DFT results

With DFT-PBE, we obtain for Zr3Ru4Si4 (space group Immm, No. 71) a formation energy from the elements of -0.82 eV per atom.

With r2SCAN+U, we obtain for NiOsF6 (space group R-3, No. 148) a formation energy from the elements of -2.03 eV per atom.

Calculations on SrCuThPS2 (space group Cmcm, No. 63) with r2SCAN+rVV10 yield a formation energy from the elements of -1.69 eV per atom.

With DFT-PBE, we obtain for ErRh2In (space group Fm-3m, No. 225) a formation energy from the elements of -0.77 eV per atom.

With DFT-r2SCAN, we obtain for PtTl2 (space group I4/mcm) a formation energy from the elements of -0.10 eV per atom.

Calculations on Lu3CuZn2In3H (space group P-6, No. 174) (non-spin-polarized) with DFT-r2SCAN yield a formation energy from the elements of -0.47 eV per atom.

Calculations on tetragonal scheelite BiVO4 (space group I41/a) with r2SCAN+U yield a formation energy from the elements of -2.04 eV per atom.

With DFT-r2SCAN, we obtain for Ca2Sn3O8 (space group C2/m, No. 12) a formation energy from the elements of -2.34 eV per atom.

Calculations on Pb2SSe (space group R-3m, No. 166) with DFT (LDA) (remark: doubtful: it includes the strain energy of another functional's geometry) yield a formation energy from the elements of -0.53 eV per atom.

With PET-OMat-S (machine-learned potential), we obtain for PtRuAgAl (space group F-43m, No. 216) a formation energy from the elements of -0.16 eV per atom.

Calculations on oxovanadium(IV) hydroxide (space group Amm2, No. 38) with r2SCAN+rVV10 yield a formation energy from the elements of -1.87 eV per atom.

With r2SCAN+U, we obtain for Ba4FeO5 (space group Pmmm, No. 47) a formation energy from the elements of -2.59 eV per atom.